Simulation summary

Sc₃GaO [P6₃/mmc, #194] by HSE12s -> unit-cell volume (10 atoms) 166.9 Å³
KBaTiNbO₆ [R3m, #160] by r2SCAN -> volume of the conventional unit cell (hexagonal axes) 780.0 Å³, number of atoms in the cell 60
Ba2BeH6 [P-3m1] by r2SCAN -> volume of the conventional unit cell (Z = 1) 111.2 Å³, volume per atom 12.36 Å³
CeGa2Al2 [I4/mmm] by PBE -> unit cell volume 197.6 Å³, number of atoms in the cell 10
ScGaAl₂N₄ [Cmmm, #65] by LDA -> cell volume V 146.6 Å³, number of formula units Z 2, volume per atom 9.165 Å³
CuAlSTe [Cc, #9] by PBEsol -> cell volume (16 atoms) 351.9 Å³
Fe₂Ag₃Cu₂Ga [Pmmm, #47] by PBE -> unit cell volume 117.8 Å³, number of formula units Z 1, volume per atom 14.72 Å³
In₂Ag₂Au₂BiSb [Amm2, #38] by r2SCAN -> volume of the conventional unit cell (32 atoms) 722.6 Å³, volume per atom 22.58 Å³
Ca₃In [Pm3̄m, #221] by r2SCAN -> unit cell volume 132.0 Å³, number of formula units Z 1
Ga₂AlN₂As [P3m1, #156] by r2SCAN -> cell volume V (Z = 1) 85.82 Å³, volume per atom 14.30 Å³
Ni₂PI [Pmn2₁, #31] by PBE -> unit cell volume (8 atoms) 149.2 Å³, volume per atom 18.65 Å³
KNiP₃O₉ [R3, #146] by PBE -> unit cell volume (hexagonal axes, 42 atoms) 638.7 Å³, volume per atom 15.21 Å³
In₂Se [C2/m, #12] by r2SCAN+rVV10 -> cell volume V (12 atoms) 321.2 Å³
SnAs [C2/m] by r2SCAN+rVV10 -> cell volume (24 atoms) 669.4 Å³
C₂₂H₁₈CuN₂O₁₈Yb₂ [P1̄, #2] by r2SCAN+rVV10 -> volume of the unit cell (63 atoms) 625.0 Å³, volume per atom 9.920 Å³
BiSeBr [P2₁/m, #11] by LDA -> unit-cell volume (Z = 2) 177.4 Å³, volume per atom 29.57 Å³
Sn₄S₅Se₃ [Cm, #8] by SevenNet-0 (machine-learned potential) -> unit cell volume (24 atoms) 620.7 Å³
Na5AgO4 [C2/m] by r2SCAN -> cell volume (20 atoms) 292.0 Å³
Ta₂Bi₂O [P1, #1] by r2SCAN+rVV10 -> unit cell volume 1854 Å³, number of formula units Z 16, volume per atom 23.17 Å³
InCu₂Sb [P6̄m2, #187] by vdW-DF-cx -> cell volume 75.06 Å³, number of atoms in the cell 4
GeSi3O8 [C2/m] by rigid-ion Morse (force field) -> volume of the conventional unit cell 206.6 Å³, number of atoms in the cell 24
Nd₂Zr₃N₃ [P2/c, #13] by r2SCAN -> unit cell volume (Z = 10) 1390 Å³
B11 TiAg [P4/nmm, #129] by PBEsol -> cell volume 66.29 Å³, number of atoms in the cell 4
MgCdZn2Te3S [Cm] by SevenNet-0+D3(BJ) (machine-learned potential) -> volume of the unit cell 451.7 Å³, number of formula units Z 2